Simulation summary

According to r2SCAN meta-GGA, GeNbRh (F-43m, cubic) has a highest polar longitudinal frequency of 290 cm-1. According to r2SCAN meta-GGA, Cd2P2Sr (P-3m1, trigonal) has a highest polar longitudinal frequency of 293 cm-1. According to r2SCAN and r2SCAN+rVV10, BaBi2F12 (P-1) has a highest polar longitudinal frequency of 617 cm-1. At the r2SCAN and r2SCAN+rVV10 level, BaCa3Te4 (P63/mmc, hexagonal) shows a highest polar longitudinal frequency of 219 cm-1. According to r2SCAN meta-GGA, Ca2S3Sr (Immm, orthorhombic) has a highest polar longitudinal frequency of 333 cm-1. At the r2SCAN meta-GGA level, Ba4Nb2WO12 (R3m) shows a highest polar longitudinal frequency of 877 cm-1. At the r2SCAN and r2SCAN+rVV10 level, GaInSe4Zn (I-4, tetragonal) shows a highest polar longitudinal frequency of 270 cm-1. According to r2SCAN and HSE06, perovskite rubidium copper trifluoride (I4/mcm, tetragonal) has a highest polar longitudinal frequency of 542 cm-1. At the r2SCAN meta-GGA level, skutterudite Co2Ge3S3 (R-3) shows a highest polar longitudinal frequency of 385 cm-1. According to r2SCAN meta-GGA, Al3GaP4 (P-43m, cubic) has a highest polar longitudinal frequency of 488 cm-1. According to r2SCAN meta-GGA, CuInS4Si (I-4, tetragonal) has a highest polar longitudinal frequency of 543 cm-1. At the r2SCAN meta-GGA level, SrBi4Si3O13 (P63) shows a highest polar longitudinal frequency of 1006 cm-1. At the r2SCAN meta-GGA level, SrCaSi (Pnma) shows a highest polar longitudinal frequency of 277 cm-1. According to r2SCAN meta-GGA, Ag3F3O3W (R3, rhombohedral) has a highest polar longitudinal frequency of 894 cm-1. According to r2SCAN meta-GGA, Y3AlO6 (Cmc21) has a highest polar longitudinal frequency of 800 cm-1. According to r2SCAN and r2SCAN+rVV10, Ge2O7S (Pmn21, orthorhombic) has a highest polar longitudinal frequency of 1437 cm-1. According to r2SCAN meta-GGA, AuBa2InO4 (P4/mmm, tetragonal) has a highest polar longitudinal frequency of 692 cm-1. At the r2SCAN and r2SCAN+rVV10 level, Ba2CaS6Sr3 (C2/m, monoclinic) shows a highest polar longitudinal frequency of 294 cm-1. At the r2SCAN and r2SCAN+rVV10 level, tungsten oxytetrachloride (WOCl4) (I4, tetragonal) shows a highest polar longitudinal frequency of 919 cm-1. According to r2SCAN+rVV10 and HSE06, copper(II) iodate (Cu(IO3)2) (P21/m, monoclinic) has a highest polar longitudinal frequency of 847 cm-1. At the r2SCAN meta-GGA level, olivine-type CaYGaO4 (Pnma) shows a highest polar longitudinal frequency of 740 cm-1. According to r2SCAN meta-GGA, BCaLaO4 (Pnma, orthorhombic) has a highest polar longitudinal frequency of 1323 cm-1. According to r2SCAN meta-GGA, magnesium indium oxide (MgIn2O4) (P4122, tetragonal) has a highest polar longitudinal frequency of 668 cm-1. According to r2SCAN meta-GGA, calcium orthoborate (Ca3(BO3)2) (Pnnm, orthorhombic) has a highest polar longitudinal frequency of 1369 cm-1.